DFT results

With r2SCAN, we obtain for Rh$_5$SnB$_2$ [#71] an interband contribution to ε$_2$ at 3 eV of 15 and an interband contribution to ε$_2$ at 5 eV of 10.

With r2SCAN, we obtain for Mg$_2$Ni [#70] an interband contribution to ε$_2$ at 0.5 eV of 86, an interband contribution to ε$_2$ at 0.75 eV of 31, an interband contribution to ε$_2$ at 1 eV of 25, an interband contribution to ε$_2$ at 1.25 eV of 22, an interband contribution to ε$_2$ at 1.5 eV of 17 and an interband contribution to ε$_2$ at 2 eV of 17.